Simulation summary

[DFT-r2SCAN] Mg3LaY2Ag3 in Amm2: unit cell volume (Z = 2) = 438.3 Å³, volume per atom = 24.35 Å³
[DFT-r2SCAN] Mo3FePtN in P2_13: conventional cell volume (Z = 4) = 312.2 Å³
[DFT-r2SCAN] bytízite (Cu3SbSe3): unit cell volume = 580.4 Å³, number of formula units Z = 4
[DFT-r2SCAN] Bi2O2Se in I4/mmm: volume of the unit cell = 186.1 Å³, number of formula units Z = 2
[r2SCAN+rVV10] NaBiSe2 in Fd-3m: cell volume (Z = 16) = 1684 Å³, volume per atom = 26.31 Å³
[revPBE+D3] erbium monosilicide in Cmcm: unit-cell volume = 160.8 Å³, number of atoms in the cell = 8, volume per atom = 20.10 Å³
[DFT-r2SCAN] Sc5Ga2Ge in I4/mcm: volume of the conventional unit cell = 654.4 Å³, number of formula units Z = 4
[DFT-r2SCAN] B5NAs4 in Imm2: conventional cell volume (20 atoms) = 240.0 Å³, volume per atom = 12.00 Å³
[DFT-PBE] LaRhSn2 in Cmcm: unit-cell volume = 384.2 Å³, number of formula units Z = 4
[DFT-r2SCAN] SnHg5Se5Te in P3m1 (remark: doubtful): volume of the unit cell (12 atoms) = 299.2 Å³, volume per atom = 24.93 Å³
[MS-B86bl] CdHg3SeTe3 in R3m: conventional cell volume (hexagonal axes) = 816.2 Å³, number of formula units Z = 3
[DFT-r2SCAN] InGaSe2 in P4_2/m: unit cell volume = 298.8 Å³, number of formula units Z = 2, volume per atom = 37.35 Å³
[DFT-r2SCAN] Hf3TiV2Ta4C10 in Pm: conventional cell volume (20 atoms) = 219.9 Å³
[DFT-PBE] TaSi2 in Fddd: cell volume = 354.9 Å³, number of atoms in the cell = 24
[DFT-r2SCAN] NbWAl6 in Cmmm: cell volume (Z = 2) = 243.9 Å³
[WC] CdMg3Se4 in Cm: cell volume = 437.2 Å³, number of formula units Z = 2, volume per atom = 27.33 Å³
[r2SCAN0] Ca2BN2H in I4/mmm: cell volume V = 148.8 Å³, number of atoms in the cell = 12
[DFT (LDA)] InB4N3P2 in Cm: cell volume V (20 atoms) = 194.1 Å³
[DFT-r2SCAN] Rh17S15 in Pm-3m: volume of the unit cell = 983.7 Å³, number of formula units Z = 2
[PET-OMat-S (machine-learned potential)] Au6CuAl2 in Fmmm: volume of the conventional unit cell = 595.4 Å³, number of atoms in the cell = 36
[r2SCAN+rVV10] Rb2Sn2O3 in R-3m: cell volume (hexagonal axes, 21 atoms) = 477.5 Å³
[MACE-MPA-0 (machine-learned potential)] CdZn2O3 in P3m1: unit-cell volume = 165.9 Å³, number of formula units Z = 2, volume per atom = 13.83 Å³
[rev-vdW-DF2] FeMgSe in P-3m1: unit cell volume = 119.7 Å³, number of formula units Z = 2, volume per atom = 19.95 Å³
[r2SCAN+rVV10] Be(OH)F in R3: volume of the unit cell (hexagonal axes, 36 atoms) = 337.0 Å³, volume per atom = 9.360 Å³
[DFT-HSE06] InAlN2 in Pna2_1: volume of the unit cell = 202.4 Å³, number of formula units Z = 4
[rev-vdW-DF2] LiZnPTe4 in I-4: volume of the conventional unit cell = 440.0 Å³, number of atoms in the cell = 14
[DFT-PBEsol] Sr3Mg2Cu2As4 in P-3m1: unit-cell volume = 252.3 Å³, number of formula units Z = 1, volume per atom = 22.93 Å³
[DFT-r2SCAN] Li2SrTiS4 in I-42m: unit cell volume = 345.1 Å³, number of atoms in the cell = 16
[DFT-HSE06] Ti3InN in Pm-3m: cell volume V = 72.05 Å³, number of atoms in the cell = 5
[r2SCAN-L] BaSrSH2 in C2/m: unit cell volume = 462.3 Å³, number of formula units Z = 4
[DFT-PBEsol] Sr2AgCuAs2 in Amm2: cell volume = 277.3 Å³, number of atoms in the cell = 12
[PET-OMat-S (machine-learned potential)] Ni3In5Sn3Sb in Amm2: conventional cell volume = 552.4 Å³, number of formula units Z = 2